DFT results

tetragonal SrLiO2 (P4/mmm, tetragonal) by PBEsol (remark: without LO-TO splitting) -> maximum zone-center phonon frequency (no LO-TO splitting) 531 cm-1